First-principles data

1. HgSb2S4 (space group C2/m): r2SCAN+rVV10 mean electron effective mass 0.40 m_e
2. BaPtWO<sub>6</sub> (space group P312): r2SCAN+D3(BJ) (remark: doubtful) mean electron effective mass 2.33 m_e
3. Rb<sub>2</sub>Rh<sub>3</sub>S<sub>4</sub> (space group Fmmm): r2SCAN mean electron effective mass 4.10 m_e
4. In<sub>2</sub>TaNbO<sub>8</sub> (space group P2): HSE06 mean electron effective mass 1.11 m_e
5. BaSr<sub>2</sub>Tl<sub>3</sub>S<sub>3</sub>Cl<sub>3</sub> (space group Cm): LDA mean electron effective mass 0.32 m_e
6. NaAgO<sub>2</sub> (space group Pmmm): r2SCAN mean electron effective mass 0.59 m_e
7. AlW<sub>2</sub>MoO<sub>8</sub> (space group P2/c): r2SCAN+U mean electron effective mass 4.50 m_e
8. KNaLiCu<sub>3</sub>P<sub>2</sub> (space group R3m): PBEsol mean electron effective mass 0.12 m_e
9. C6H3Cl3 (space group C2/c): r2SCAN+D3(BJ) mean electron effective mass 3.62 m_e
10. C<sub>8</sub>H<sub>26</sub>Al<sub>2</sub>N<sub>4</sub> (space group P-1): r2SCAN+D3(BJ) mean electron effective mass 1.11 m_e
11. Li<sub>4</sub>BaP<sub>2</sub> (space group R-3m): mBJ mean electron effective mass 0.54 m_e
12. SrZnBiH (space group P3m1): optPBE-vdW mean electron effective mass 0.03 m_e
13. TmCuB5O10 (space group Ibam): r2SCAN mean electron effective mass 45.00 m_e
14. CuAlF6 (space group R-3): HSE06 mean electron effective mass 3.61 m_e
15. FeSi-type osmium monosilicide: r2SCAN mean electron effective mass 1.80 m_e
16. CsO<sub>2</sub>Cl (space group Cmcm), under biaxial strain of +3% in the (100) plane, other dimensions fixed: mTASK mean electron effective mass 1.25 m_e